| compound | space group | theory | remark | result |
|---|---|---|---|---|
| TbZrSb | I4/mmm | GGA-PBEsol | - | unit cell volume 293.3 Å³; number of formula units Z 4; volume per atom 24.44 Å³ |
| NaCl-type MgSe | - | GGA-PBE | - | unit cell volume (Z = 4) 167.1 Å³ |
| RbKBaCu | P3̄m1 | r²SCAN | - | unit cell volume (8 atoms) 455.6 Å³; volume per atom 56.95 Å³ |
| Hf2Cu2GeSiSb2 | P-4m2 | r²SCAN | - | unit cell volume 146.4 Å³; number of formula units Z 1; volume per atom 18.30 Å³ |
| NbW₂ | I4/mmm | PET-OMAD-S (machine-learned potential) | - | unit cell volume 97.69 Å³; number of formula units Z 2; volume per atom 16.28 Å³ |
| HfZr₂Ru₄Ge₂Si₂ | Immm | r²SCAN+D3(BJ) | - | unit cell volume (22 atoms) 346.0 Å³ |
| Ba4Cr2S4I5 | I4/m | r²SCAN+rVV10 | - | unit cell volume 984.3 Å³; number of atoms in the cell 30 |
| Na₂LiGaI₄ | I4/mmm | WC | - | unit cell volume 502.3 Å³; number of formula units Z 2 |
| MnZn3 | Pm-3m | PW91 | not the ground state | unit cell volume 53.33 Å³; number of atoms in the cell 4; volume per atom 13.33 Å³ |
| In₂SnS | I4̄2d | r²SCAN+rVV10 | - | unit cell volume (Z = 4) 488.5 Å³ |
| La3SiI3 | I4132 | r²SCAN+rVV10 | - | unit cell volume (Z = 8) 2019 Å³; volume per atom 36.05 Å³ |
| CaSc₂O₄ | Fd3̄m | GGA-PBEsol | - | unit cell volume 734.1 Å³; number of atoms in the cell 56 |
| Cs₂NaInBr₄ | P2/m | r²SCAN+rVV10 | - | unit cell volume 305.2 Å³; number of formula units Z 1 |
| CaRu2Al3 | P4/mmm | GGA-PBEsol | - | unit cell volume 97.12 Å³; number of atoms in the cell 6 |
| Ti₃TaP₄ | P3m1 | r²SCAN | - | unit cell volume (8 atoms) 124.8 Å³ |
| AlGaZnO₄ | Cm | MACE-MPA-0 (machine-learned potential) | - | unit cell volume 149.7 Å³; number of atoms in the cell 14 |